When ZrNiP<sub>2</sub> (zirconium nickel phosphide) [P4/nmm, No. 129] is calculated with r2SCAN meta-GGA, the unit-cell volume is 115.7 Å³, the number of formula units Z is 2 and the volume per atom is 14.46 Å³.
When wurtzite SiGe [P6<sub>3</sub>mc, No. 186] is calculated with GGA-PBE, the unit-cell volume is 87.56 Å³ and the number of atoms in the cell is 4.
We ran GGA-PBEsol on Mg<sub>2</sub>LaAs<sub>2</sub> (magnesium lanthanum arsenide) [P-3m1, No. 164] and found that its unit-cell volume is 117.9 Å³ and its number of atoms in the cell is 5.
We ran GGA-PBEsol on LiOH [Ama2] and found that its unit-cell volume (12 atoms) is 91.07 Å³.
We ran HSE06 hybrid DFT on the W-Ru-Cu-Al compound W<sub>2</sub>Ru<sub>2</sub>CuAl<sub>3</sub> [P4mm, No. 99] and found that its unit-cell volume (Z = 1) is 116.0 Å³.
When HgCd<sub>7</sub>Zn<sub>8</sub>Te<sub>12</sub>Se<sub>4</sub> [P1, No. 1] is calculated with HSEsol, the unit-cell volume is 935.7 Å³, the number of atoms in the cell is 32 and the volume per atom is 29.24 Å³.
When γ′-TaCo<sub>3</sub> is calculated with PET-OMat-S (machine-learned potential), the unit-cell volume (Z = 1) is 48.05 Å³.
When GeSb<sub>2</sub>S<sub>4</sub> [I-4m2, No. 119] is calculated with optB88-vdW, the unit-cell volume (14 atoms) is 341.0 Å³.
We ran r2SCAN meta-GGA on LiSr<sub>2</sub>AlSi<sub>2</sub> (lithium strontium aluminum silicide) [Pnma, No. 62] and found that its unit-cell volume (Z = 4) is 565.2 Å³.
We ran DFT-LDA on In<sub>2</sub>GaTe<sub>2</sub>Se [P-3m1, No. 164] and found that its unit-cell volume (6 atoms) is 150.4 Å³ and its volume per atom is 25.06 Å³.
When Ti<sub>2</sub>NbTe<sub>6</sub> (titanium niobium telluride) [P-31m, No. 162] is calculated with r2SCAN+D4, the unit-cell volume (Z = 1) is 248.7 Å³.
We ran HSE06 hybrid DFT on Mg3NiO4 [Pm-3m] and found that its unit-cell volume is 73.52 Å³ and its number of atoms in the cell is 8.
We ran r2SCAN meta-GGA on the Lu-Ni-Sn compound Lu<sub>6</sub>Ni<sub>2</sub>Sn [Immm, No. 71] and found that its unit-cell volume is 845.6 Å³ and its number of formula units Z is 4.
When Mg<sub>2</sub>SeI<sub>2</sub> [P-3m1, No. 164] is calculated with r2SCAN+rVV10, the unit-cell volume (5 atoms) is 141.2 Å³.
We ran GGA-PBE on GdBO<sub>3</sub> [Pbcm, No. 57] and found that its unit-cell volume is 201.0 Å³ and its number of formula units Z is 4.
When ScZrRu4Al4 [Cmmm] is calculated with r2SCAN meta-GGA, the unit-cell volume (20 atoms) is 300.4 Å³.
When Hf<sub>2</sub>V<sub>6</sub>SiGe<sub>3</sub> [C2, No. 5] is calculated with GGA-PBEsol, the unit-cell volume (24 atoms) is 358.0 Å³.
We ran r2SCAN meta-GGA on Cu<sub>2</sub>GaAlO<sub>4</sub> (copper gallium aluminum oxide) [Pnnm, No. 58] and found that its unit-cell volume is 166.3 Å³ and its number of formula units Z is 2.
When Cd<sub>2</sub>HgSe<sub>3</sub> (cadmium mercury selenide) [I-4m2, No. 119] is calculated with GGA-PBE, the unit-cell volume is 360.1 Å³, the number of atoms in the cell is 12 and the volume per atom is 30.01 Å³.
We ran r2SCAN+U+rVV10 on KNaMn<sub>2</sub>O<sub>4</sub> (potassium sodium manganese oxide) [Pmmn, No. 59] and found that its unit-cell volume is 188.6 Å³, its number of atoms in the cell is 16 and its volume per atom is 11.79 Å³.
We ran r2SCAN+rVV10 on Ta<sub>2</sub>FeCoSiSb [Pmn2<sub>1</sub>, No. 31] and found that its unit-cell volume is 189.8 Å³, its number of formula units Z is 2 and its volume per atom is 15.82 Å³.
When Ca<sub>6</sub>ZrS<sub>8</sub> (calcium zirconium sulfide) [Fm-3m, No. 225] is calculated with r2SCAN meta-GGA, the unit-cell volume is 1447 Å³, the number of formula units Z is 4 and the volume per atom is 24.12 Å³.
We ran GGA-PBEsol on SnSi<sub>3</sub> (tin silicide) [P3m1, No. 156] and found that its unit-cell volume (4 atoms) is 93.13 Å³.
When GaSiAsSe [P-6m2, No. 187] is calculated with vdW-DF3-opt2, the unit-cell volume is 189.1 Å³ and the number of atoms in the cell is 8.
We ran r2SCAN+U on Cr<sub>3</sub>Sb<sub>5</sub>O<sub>16</sub> [Cc, No. 9] and found that its unit-cell volume (Z = 4) is 1089 Å³ and its volume per atom is 11.34 Å³.
When Li6TlSn8Br24 [C2] is calculated with HSEsol, the unit-cell volume is 4931 Å³ and the number of formula units Z is 4.
When MgPb3Se4 [P-43m] is calculated with r2SCAN meta-GGA, the unit-cell volume (Z = 1) is 289.0 Å³.
When ScSbSe [P4/nmm] is calculated with r2SCAN meta-GGA, the unit-cell volume (Z = 2) is 146.2 Å³ and the volume per atom is 24.37 Å³.
When M-GdNbO<sub>4</sub> is calculated with SevenNet-0 (machine-learned potential), the unit-cell volume (Z = 4) is 315.2 Å³.
When the Cr-Rh-Pt compound CrRh<sub>4</sub>Pt<sub>4</sub> [I4/mmm, No. 139] is calculated with r2SCAN meta-GGA, the unit-cell volume is 257.8 Å³ and the number of formula units Z is 2.
When La<sub>2</sub>Ni<sub>3</sub>PtSi<sub>2</sub>Ge<sub>2</sub> [I2<sub>1</sub>2<sub>1</sub>2<sub>1</sub>, No. 24] is calculated with r2SCAN+rVV10, the unit-cell volume is 675.4 Å³, the number of atoms in the cell is 40 and the volume per atom is 16.89 Å³.
We ran HSE06+D3 on AlSb<sub>15</sub>Br<sub>48</sub> [Cm, No. 8] and found that its unit-cell volume is 4114 Å³, its number of formula units Z is 2 and its volume per atom is 32.14 Å³.